Calculated properties

At the r²SCAN level, the barium calcium palladium oxide BaCaPd₂O₅ (P2₁2₁2, orthorhombic) shows a net magnetization of 0.00 Bohr magnetons per atom.

According to r²SCAN, the lanthanum actinium copper oxide LaAcCuO₄ (I4mm, tetragonal) has a net magnetization of 0.00 Bohr magnetons per atom.

According to mBEEF, MgScIrRh intermetallic (F4̄3m, cubic) has an atomic volume of 15.5 Å3/atom.

At the PBEsol level, hcp Ga (P63/mmc) shows a bulk resistivity × MFP, basal plane of 5.202 10⁻¹⁶ Ω m² and a bulk resistivity × MFP, c direction of 5.136 10⁻¹⁶ Ω m².

At the LDA level, BaCa₂Mg intermetallic (P4/mmm, tetragonal) shows an electronic DOS in a window of about ±0.2 eV centered on the Fermi energy of 1.341 states/eV per atom and a mean magnitude of the group velocity on the Fermi surface of 2.590 10⁵ m/s.

According to HSE06, Ni₂Cu₂Zn intermetallic (R3̄m, rhombohedral) has an electronic DOS in a window of about ±0.2 eV centered on the Fermi energy of 0.366 states/eV per atom, a spin polarization P close to the Fermi level of -43.02 % and a largest local magnetic moment (spin contribution) of 0.956 μ_B.

At the r²SCAN level, the (110) surface of FrK2As (Fm-3m) (5.9 Å film) shows an average nearest-neighbor distance of 3.383 Å, a distance between the top and bottom atomic planes of the slab of 3.953 Å and a shortest interatomic distance of 3.255 Å.

At the r2SCAN+rVV10 level, ZnAs₂F₈ (C2/c, monoclinic) shows a convex hull distance ΔE_hull of 97 meV/atom, an E_coh per atom of 3.64 eV per atom and a volumetric mass density of 3.95 g/cm^3.

According to r2SCAN with spin–orbit coupling, orthorhombic tritantalum pentanitride has a Seebeck coefficient S (undoped, DOS scattering, 900 K) of -407 μV/K.

According to HSE06, Sc2InN3 (Immm) (-1.6% biaxial strain in the (010) plane) has a calculated E_g (direct) of 3.035 eV.

At the r²SCAN level, Ca3ScIn12 (P4/mmm) shows an interband part of Im ε(ω) at a photon energy of 0.5 eV of 99, an interband part of Im ε(ω) at a photon energy of 0.75 eV of 64, an interband part of Im ε(ω) at a photon energy of 1 eV of 56, an interband part of Im ε(ω) at a photon energy of 1.25 eV of 49, an interband part of Im ε(ω) at a photon energy of 1.5 eV of 39 and an interband part of Im ε(ω) at a photon energy of 2 eV of 17.

At the r2SCAN+rVV10 level, Pb₃Se₂I₂ (C2/m, monoclinic) shows an electron effective mass m_n* (density of states) of 0.55 mₑ, a conduction-band effective DOS at 300 K of 1e+19 cm^-3, an energy separation to the next conduction band of 0.53 eV, a valence-band hole effective mass of 0.43 mₑ, a density of states effective mass of holes of 0.81 mₑ and a N_v at 300 K of 1.8e+19 cm^-3.

At the HSE06+D3(BJ) level, C10H10Br4N2Pt (C2/m) (remark: doubtful) shows a directionally averaged hole effective mass (harmonic mean) of 2.861 mₑ.

At the r2SCAN+rVV10 level, PrAs (Fm-3m) shows an unscreened free-carrier plasma energy ħω_p of 1.88 eV, an energy of the lowest-lying plasmon of 10.48 eV, a solar energy absorption of an opaque layer of 63 %, a luminous transmittance T_lum for a 10 nm thin film of 43 % and a mean interband ε″ (800–2500 nm) of 11.

According to r²SCAN, the (211) surface of A15 GaNb₃ (Pm3̄n, cubic) (terminated by Nb over NbGa) has an average surface stress (f_xx + f_yy)/2 (positive in tension) of 1.5 N/m.

At the r2SCAN+rVV10 level, zirconium (101̄0) (P6₃/mmc)/tantalum arsenide (101) (I4₁md) shows a work per unit area to separate the interface into two free surfaces of 3.66 J/m², a shortest interatomic distance across the interface of 2.58 Å and a ΔΦ (film relative to the substrate) of -0.98 eV.